hexagonal O9PuRb2Si3 (P63/m, #176) / r²SCAN+U / E_hull: 0.0 meV per atom / mass per unit volume: 4.50 g/cc
NH4PH2S2 (Cmme) / r²SCAN+rVV10 / E_hull: 0.0 meV per atom / cohesive energy per atom: 3.18 eV atom⁻¹ / mass per unit volume: 1.57 g/cc
monoclinic ClRe3S4 (P21/c, #14) / r2SCAN / E_hull: 0.0 meV per atom / cohesive energy per atom: 5.21 eV atom⁻¹ / mass per unit volume: 6.39 g/cc / E_form (SOC): -0.706 eV atom⁻¹
Li2Cu2TeO6 (C2/m) / r²SCAN+U / E_hull: 0.0 meV per atom / mass per unit volume: 5.16 g/cc / E_form (SOC): -1.414 eV atom⁻¹
orthorhombic BrCl3CsRe (Ama2, #40) / r²SCAN+rVV10 / E_hull: 57 meV per atom / cohesive energy per atom: 3.69 eV atom⁻¹ / mass per unit volume: 4.70 g/cc / E_form (SOC): -1.318 eV atom⁻¹
tetragonal CrO6PtTa (P42nm, #102) / r²SCAN+U / E_hull: 13 meV per atom / mass per unit volume: 8.87 g/cc / E_form (SOC): -2.155 eV atom⁻¹
monoclinic Ag2Ba2HfSe5 (C2/m, #12) / r²SCAN+rVV10 / E_hull: 30 meV per atom / cohesive energy per atom: 4.56 eV atom⁻¹ / mass per unit volume: 6.71 g/cc / E_form (SOC): -1.463 eV atom⁻¹
monoclinic InO4V (C2/m, #12) / r2SCAN / E_hull: 112 meV per atom / cohesive energy per atom: 5.24 eV atom⁻¹ / mass per unit volume: 4.86 g/cc; vs experiment: InO4V (phase not stated): density = 4.61 g/cm³ (crystalline phase)
monoclinic Br8Co2Np (C2/m, #12) / r²SCAN+U+rVV10 / E_hull: 88 meV per atom / mass per unit volume: 4.80 g/cc / E_form (SOC): -1.004 eV atom⁻¹
monoclinic GeO5ScY (C2/c, #15) / r2SCAN / E_hull: 69 meV per atom / cohesive energy per atom: 6.38 eV atom⁻¹ / mass per unit volume: 4.70 g/cc
cubic Cl6Cs2Ni (Fm-3m, #225) / r²SCAN+U+rVV10 / E_hull: 89 meV per atom / mass per unit volume: 3.53 g/cc
cubic AlO6SbSr2 (Fm-3m, #225) / r2SCAN / E_hull: 0.0 meV per atom / cohesive energy per atom: 5.46 eV atom⁻¹ / mass per unit volume: 5.94 g/cc / E_form (SOC): -2.781 eV atom⁻¹
orthorhombic MoO5Y2 (Pnma, #62) / r²SCAN+U / E_hull: 33 meV per atom / mass per unit volume: 6.46 g/cc
triclinic C9H14CuF3O3S (P-1, #2) / r²SCAN+rVV10 / E_hull: 240 meV per atom / cohesive energy per atom: 4.38 eV atom⁻¹ / mass per unit volume: 1.85 g/cc
Sc3RhO6 (R-3) / r2SCAN / E_hull: 5 meV per atom / cohesive energy per atom: 6.57 eV atom⁻¹ / mass per unit volume: 4.77 g/cc
C6H16Cl6HfN2S2 (P21/c) / r²SCAN+rVV10 / E_hull: 133 meV per atom / cohesive energy per atom: 4.00 eV atom⁻¹ / mass per unit volume: 2.20 g/cc / E_form (SOC): -0.552 eV atom⁻¹
monoclinic CoInLa2O6 (P21/c, #14) / r²SCAN+U / E_hull: 28 meV per atom / mass per unit volume: 7.27 g/cc
CaIn2S4 (P4122) / r2SCAN / E_hull: 33 meV per atom / cohesive energy per atom: 3.89 eV atom⁻¹ / mass per unit volume: 3.90 g/cc; vs experiment: CaIn2S4 (spinel, Fd-3m): density = 4.198 g/cm³ (X-ray density)
orthorhombic InSb9Sr11 (Iba2, #45) / r²SCAN+rVV10 / E_hull: 0.0 meV per atom / cohesive energy per atom: 3.57 eV atom⁻¹ / mass per unit volume: 5.04 g/cc / E_form (SOC): -1.229 eV atom⁻¹; vs experiment: density = 5.086 g/cm³ (orthorhombic, 120 K, X-ray density)
orthorhombic C4H5BK2O7 (P212121, #19) / r²SCAN+rVV10 / E_hull: 106 meV per atom / cohesive energy per atom: 5.02 eV atom⁻¹ / mass per unit volume: 1.99 g/cc
cubic BeCr4S8Zn (F-43m, #216) / r2SCAN / E_hull: 4 meV per atom / cohesive energy per atom: 4.14 eV atom⁻¹ / mass per unit volume: 3.76 g/cc
Zr(SO4)2·4H2O (Fddd) / r²SCAN+rVV10 / E_hull: 0.0 meV per atom / cohesive energy per atom: 4.42 eV atom⁻¹ / mass per unit volume: 2.89 g/cc; vs experiment: density = 2.8 g/cm³ (298 K)
monoclinic BeCl5CsPb (C2/c, #15) / r²SCAN+rVV10 / E_hull: 90 meV per atom / cohesive energy per atom: 3.53 eV atom⁻¹ / mass per unit volume: 3.57 g/cc / E_form (SOC): -1.700 eV atom⁻¹
trigonal CaCd2O3 (P-3m1, #164) / r2SCAN / E_hull: 5 meV per atom / cohesive energy per atom: 4.04 eV atom⁻¹ / mass per unit volume: 6.55 g/cc
trigonal O6PdPoRb2 (P-3m1, #164) / r2SCAN / E_hull: 32 meV per atom / cohesive energy per atom: 3.49 eV atom⁻¹ / mass per unit volume: 5.27 g/cc / E_form (SOC): -0.940 eV atom⁻¹
CsRb2AlS3 (C2/m) / r²SCAN+rVV10 / E_hull: 0.0 meV per atom / cohesive energy per atom: 3.70 eV atom⁻¹ / mass per unit volume: 3.22 g/cc
cubic Cl6CrCs2K (Fm-3m, #225) / r²SCAN+U+rVV10 / E_hull: 0.0 meV per atom / mass per unit volume: 3.21 g/cc
Sr6La3Cu3Ti3O20 (Cm) / r2SCAN / E_hull: 15 meV per atom / cohesive energy per atom: 5.94 eV atom⁻¹ / mass per unit volume: 5.81 g/cc
tetragonal Rb5Se3 (I4/m, #87) / r²SCAN+rVV10 / E_hull: 0.0 meV per atom / cohesive energy per atom: 2.77 eV atom⁻¹ / mass per unit volume: 3.93 g/cc
ThOsH6 (R-3m) / r2SCAN / E_hull: 0.0 meV per atom / cohesive energy per atom: 3.97 eV atom⁻¹ / mass per unit volume: 10.25 g/cc / E_form (SOC): -0.463 eV atom⁻¹
Sr2ErMoO6 (P21/c) / r²SCAN+U (remark: 4f levels left out) / E_hull: 0.0 meV per atom / mass per unit volume: 6.46 g/cc / net non-4f magnetic moment: 1 μB per formula unit
orthorhombic AuLiO8Yb4 (Cmmm, #65) / r2SCAN / E_hull: 72 meV per atom / cohesive energy per atom: 5.26 eV atom⁻¹ / mass per unit volume: 10.08 g/cc / E_form (SOC): -2.738 eV atom⁻¹